{"compound": "hexagonal Ag1 Au1 Cs6 O2", "space_group": "P-6m2", "method": "SevenNet-l3i5+D3(BJ) (machine-learned potential)", "cell volume V [Å³]": 371.8, "number of atoms in the cell": 10, "volume per atom [Å³]": 37.18}
{"compound": "rhombohedral Al3 Au1 Zr2", "space_group": "R-3m", "method": "DFT-PBEsol", "conventional cell volume (hexagonal axes, Z = 3) [Å³]": 312.8, "volume per atom [Å³]": 17.38}
{"compound": "hexagonal close-packed zirconium", "method": "DFT-r2SCAN", "unit cell volume (2 atoms) [Å³]": 47.01}
{"compound": "trigonal Al1 Ba1 Ge1 H1", "space_group": "P3m1", "method": "revPBE", "unit cell volume [Å³]": 89.70, "number of atoms in the cell": 4}
{"compound": "B2 RuAl", "space_group": "Pm-3m", "method": "r²SCAN+SOC", "volume of the unit cell (Z = 1) [Å³]": 26.60}
{"compound": "CsPbI3", "space_group": "Pm-3m", "method": "DFT-r2SCAN", "unit-cell volume [Å³]": 254.1, "number of atoms in the cell": 5}
{"compound": "TiV4Mo", "space_group": "F-43m", "method": "DFT-HSE06", "cell volume [Å³]": 338.3, "number of formula units Z": 4}
{"compound": "monoclinic As1 Cd1 Sb1 Sn1", "space_group": "Cc", "method": "DFT-r2SCAN", "volume of the conventional unit cell (Z = 4) [Å³]": 504.3}
{"compound": "ε-FeSi-type nickel monosilicide", "method": "DFT-PBEsol", "conventional cell volume (Z = 4) [Å³]": 89.24}
{"compound": "monoclinic K2 S3 Se1 Y2", "space_group": "Cm", "method": "vdW-DF2", "conventional cell volume [Å³]": 457.2, "number of formula units Z": 2}
{"compound": "Fe3WCo2Ni2", "space_group": "Cmm2", "method": "DFT (LDA)", "conventional cell volume (16 atoms) [Å³]": 171.4}
{"compound": "tetragonal nickel manganite", "space_group": "P4_122", "method": "DFT-r2SCAN", "volume of the unit cell [Å³]": 291.2, "number of formula units Z": 4}
{"compound": "tetragonal Ba8 Sb1", "space_group": "I4/mmm", "method": "DFT-r2SCAN", "volume of the conventional unit cell (Z = 2) [Å³]": 1027}
{"compound": "alpha-Ta2C", "space_group": "P-3m1", "method": "DFT (LDA)", "unit cell volume (3 atoms) [Å³]": 40.10}
{"compound": "ScWNi", "space_group": "Imma", "method": "DFT-PBEsol", "unit-cell volume (Z = 4) [Å³]": 188.8}
{"compound": "tetragonal Al2 In1 N3", "space_group": "I-4m2", "method": "PET-MAD-S 1.6 (machine-learned potential)", "unit-cell volume [Å³]": 143.7, "number of atoms in the cell": 12}
{"compound": "orthorhombic Au2 Si5 Sr2 Zn1", "space_group": "Amm2", "method": "WC", "unit cell volume (20 atoms) [Å³]": 389.7, "volume per atom [Å³]": 19.48}
{"compound": "triclinic P16 Pd1 Sb16 Sn16 Zn15", "space_group": "P1", "method": "r²SCAN+rVV10", "unit cell volume (Z = 1) [Å³]": 1683}
{"compound": "monoclinic Ge1 O2 Sn1", "space_group": "Cm", "method": "rev-vdW-DF2", "cell volume [Å³]": 265.9, "number of formula units Z": 4}
{"compound": "tetragonal C2 Hf1 Zr1", "space_group": "P4/mmm", "method": "DFT-PBEsol", "unit-cell volume [Å³]": 49.89, "number of formula units Z": 1}
{"compound": "scheelite-type lutetium vanadate", "method": "DFT-HSE06", "cell volume (Z = 4) [Å³]": 274.9}
{"compound": "tetragonal Sb1 Ta1 Ti1", "space_group": "I4/mmm", "method": "rev-vdW-DF2", "unit cell volume [Å³]": 232.6, "number of formula units Z": 4}
{"compound": "monoclinic Ge1 O6 Si1 Ti1", "space_group": "P2", "method": "DFT-PBEsol", "conventional cell volume [Å³]": 150.3, "number of formula units Z": 1, "volume per atom [Å³]": 16.70}
{"compound": "monoclinic In1 S1 Si1 Te2", "space_group": "C2", "method": "PET-OMat-S+D3(BJ) (machine-learned potential)", "unit cell volume [Å³]": 552.7, "number of formula units Z": 4}